Computed values

1. CN₃Ti₂V₂ (Imm2, No. 44): PBEsol unit-cell volume 143.6 Å³, number of atoms in the cell 16
2. GaRbTe₂ (I4/mcm, No. 140): r2SCAN+rVV10 unit-cell volume (16 atoms) 536.8 Å³
3. Pt3Cu2 (R-3m): MACE-MPA-0 (machine-learned potential) unit-cell volume (hexagonal axes, Z = 3) 216.7 Å³
4. AlAs₂Sc (P4/mmm, No. 123): PBEsol unit-cell volume 77.24 Å³, number of formula units Z 1, volume per atom 19.31 Å³
5. MgSc₄Se₈Zn (F4̄3m, No. 216): PBEsol unit-cell volume (56 atoms) 1333 Å³
6. TlF-I (P4/nmm): r2SCAN+rVV10 unit-cell volume 85.68 Å³, number of atoms in the cell 4
7. WAs₂ (tungsten diarsenide) (C2/m, No. 12): r2SCAN unit-cell volume 204.1 Å³, number of formula units Z 4
8. S₂SnZn (P4/mmm, No. 123): LDA unit-cell volume 77.40 Å³, number of formula units Z 1, volume per atom 19.35 Å³
9. Hg3Te2Se (Imm2): r2SCAN+rVV10 unit-cell volume (Z = 2) 392.9 Å³
10. La4ZrN5 (C2/m): r2SCAN unit-cell volume (20 atoms) 339.8 Å³, volume per atom 16.99 Å³
11. PtPd2Au (P4/mmm): r2SCAN unit-cell volume (4 atoms) 62.41 Å³
12. Ba₃O₅Ti (I4/mcm, No. 140): r2SCAN unit-cell volume (36 atoms) 635.5 Å³
13. alpha-mercury sulfide: r2SCAN unit-cell volume 152.5 Å³, number of atoms in the cell 6
14. InO₆RbSe₂ (P3̄m1, No. 164): HSE06 unit-cell volume 203.9 Å³, number of atoms in the cell 10
15. Ca₃HfO₉Sc₂ (P3̄m1, No. 164): MACE-MPA-0 (machine-learned potential) unit-cell volume (Z = 1) 207.9 Å³, volume per atom 13.86 Å³
16. Al₂CuNi₃ (P4/mmm, No. 123): PBEsol unit-cell volume 68.34 Å³, number of formula units Z 1, volume per atom 11.39 Å³
17. face-centered cubic ruthenium: r2SCAN+rVV10 unit-cell volume 54.13 Å³, number of atoms in the cell 4, volume per atom 13.53 Å³
18. Al₇Ca₂Ga (P4mm, No. 99): r2SCAN unit-cell volume 206.5 Å³, number of formula units Z 1, volume per atom 20.65 Å³
19. Pb₄SeTe₄Zn (Cm, No. 8): PBEsol unit-cell volume (Z = 2) 618.0 Å³, volume per atom 30.90 Å³
20. Ho2Pd2In (P4/mbm): r2SCAN unit-cell volume 214.5 Å³, number of atoms in the cell 10
21. HgTl (Pm3̄m, No. 221): SG4 unit-cell volume (2 atoms) 52.43 Å³, volume per atom 26.22 Å³
22. CoRuScZr (F4̄3m, No. 216): PBEsol unit-cell volume 252.3 Å³, number of atoms in the cell 16
23. NbInSn (P4/mbm): r2SCAN unit-cell volume (Z = 4) 287.4 Å³
24. Fe₄NbSb₄V₃ (P4̄3m, No. 215): PBEsol unit-cell volume (Z = 1) 192.0 Å³